Simulation summary

Q: What does HSE06+D3 give for S [Cmcm] (8 GPa)?
A: The maximum first-shell S–neighbour separation r_max is 1.848 Å and the ΔV/V_0 is -27.78 %.

Task: estimate the r2SCAN result for Hg3ZnS2Te2 [Pmm2] ((001) plane strained biaxially by +2.4%).
Answer: maximum first-shell S–neighbour separation r_max 2.615 Å and out-of-plane strain ε_⊥ for the (001) orientation -3.484 %

Task: estimate the r2SCAN result for Pd3S [Cmcm] (-3% uniaxial strain parallel to [100]).
Answer: maximum first-shell S–neighbour separation r_max 2.344 Å and mean ε_trans 1.420 %

Task: estimate the r2SCAN result for Mg2OS [Pmmn] (2 GPa).
Answer: maximum first-shell S–neighbour separation r_max 2.778 Å and ΔV/V_0 -1.897 %